[r2SCAN] Y4Si5Ge (space group C2/m), +0.5% uniaxial strain along [001]: lattice constant a = 7.246 Å, lattice constant b = 8.442 Å, lattice constant c = 7.262 Å, density = 4.641 g/cm³, mean distance to the nearest neighbour = 2.688 Å, shortest distance from Si to its first shell of neighbours = 2.404 Å
[r2SCAN+U] monoclinic MgMnO6Y2 (space group P21/c, #14): electrons per atom (filled shells, Y 4d) = 1.2, band centre from the valence band top (filled shells, Y 4d) = -2.51 eV, electrons per atom (filled shells, Mn 3d) = 4.8, band centre from the valence band top (filled shells, Mn 3d) = -3.48 eV, electrons per atom (filled shells, O 2p) = 5.0, band centre from the valence band top (filled shells, O 2p) = -1.96 eV
[r2SCAN+rVV10] orthorhombic Au2Ca2Sb (space group Immm, #71): reflectance (450 nm) = 55 %, reflectance (550 nm) = 56 %, reflectance (633 nm) = 50 %, reflectance (650 nm) = 51 %
[r2SCAN] (100)-oriented monoclinic BaNb2O8Sn surface (space group C2/m, #12), 9.0 Å thick: surface energy = 1.66 J/m²
[HSE06 with spin–orbit coupling] orthorhombic MgN2Ti (space group Pnma, #62), conduction-band electrons: Seebeck coefficient at 300 K (doping 1e+18 per cm³) = -505 μV/K, Seebeck coefficient at 300 K (doping 1e+19 per cm³) = -308 μV/K, Seebeck coefficient at 300 K (doping 1e+20 per cm³) = -127 μV/K, Seebeck coefficient at 300 K (doping 1e+21 per cm³) = -28 μV/K
[r2SCAN] monoclinic MnNa2Se6Ti2 (space group C2/m, #12): energy above hull = 1 meV/atom, cohesive energy = 3.98 eV/atom, density = 4.39 g/cm³
[HSE06+D3] Sb4Se3S3 (space group Pmc21): formation energy = -0.29 eV per atom
[HSE06] Mg0.25Zn0.75WO4 (space group P2/c, #13), random substitutional alloy: theoretical band gap with spin-orbit coupling = 4.51 eV, theoretical least direct gap = 4.56 eV, theoretical gap bowing = 0.13 eV
[r2SCAN] cubic BaCaO6SeSr (space group F-43m, #216): electron Frohlich coupling = 2.62, electron polaron binding = 148 meV, electron polaron mass = 0.93 m_e, hole Frohlich coupling = 5.32, hole polaron binding = 314 meV, mean longitudinal polar phonon = 54 meV
[r2SCAN+rVV10] trigonal AsClTe (space group P3m1, #156): hole mass (in the ab plane) = 1.0 m_e, hole mass (along c) = 0.63 m_e
[r2SCAN] orthorhombic PbS4Sc2 (space group Pnma, #62): elastic constant (C44) = 47.8 GPa, elastic constant (C55) = 33.5 GPa, elastic constant (C66) = 32.2 GPa
[r2SCAN+rVV10 shifted to the HSE06 gap] CdZn2Te3 (space group Cc): theoretical onset above band gap = 0.04 eV, onset of direct absorption at 10 per μm = 3.12 eV, direct absorption at 589 nm = 1.7 per μm, efficiency of an ideal solar cell 0.5 μm thick by direct absorption = 20.7 %